DFT results

Formula & Symmetry & Method & Result \\
\hline
Bi2CrO6 & P42/mnm & r2SCAN meta-GGA & minimum Cr–O interatomic distance 1.97 Å; minimum Bi–O interatomic distance 2.17 Å \\
MgCr2F12 & P-1 & r2SCAN+U+rVV10 & minimum Cr–F interatomic distance 1.70 Å; minimum Mg–F interatomic distance 1.97 Å \\
CrRhBr6 & C2 & r2SCAN+U+rVV10 & minimum Rh–Br interatomic distance 2.49 Å; minimum Cr–Br interatomic distance 2.50 Å \\
Tl2PmTbS4 & #10 & r2SCAN+rVV10 & minimum Tb–S interatomic distance 2.76 Å; minimum Pm–S interatomic distance 2.81 Å; minimum Tl–S interatomic distance 3.20 Å \\
MgHgSe2 & I-42d & r2SCAN+rVV10 & minimum Mg–Se interatomic distance 2.56 Å; minimum Hg–Se interatomic distance 2.67 Å \\
C4H3BrClN3 & #14 & r2SCAN+rVV10 & minimum H–N interatomic distance 1.02 Å; minimum C–H interatomic distance 1.08 Å; minimum C–N interatomic distance 1.31 Å; shortest C–C distance 1.37 Å; minimum C–Cl interatomic distance 1.75 Å; minimum C–Br interatomic distance 1.88 Å \\
Ba2YCu3O6F & Pmmm & r2SCAN meta-GGA & minimum Cu–O interatomic distance 1.85 Å; minimum Cu–F interatomic distance 1.97 Å; minimum Y–O interatomic distance 2.39 Å; minimum Ba–O interatomic distance 2.78 Å \\
CaTa4S8 & P63/mmc & r2SCAN meta-GGA & minimum Ta–S interatomic distance 2.44 Å; minimum Ca–S interatomic distance 2.81 Å \\